EuP5O14 (space group P2_1/c) | DFT (r2SCAN) | effective density of states in the valence band at 300 K 5.1e+20 cm^-3 | spacing between the uppermost valence band and the next one of like spin 0.00 eV | energy spacing ΔE between the α- and β-spin valence-band tops 0.08 eV
C4H4N2O10V4Zn (space group Cmcm) | r2SCAN+rVV10 | effective density of states in the valence band at 300 K 3.7e+20 cm^-3 | spacing between the uppermost valence band and the next one of like spin 0.00 eV | energy spacing ΔE between the α- and β-spin valence-band tops 2.01 eV